{"formula": "SrRh2Al8", "sg": "Pbam", "xc": "r2SCAN", "states at the Fermi level [per eV per atom]": 0.14}
{"formula": "Zr2Al3C4", "sg": "P63/mmc", "xc": "r2SCAN", "states at the Fermi level [per eV per atom]": 0.10}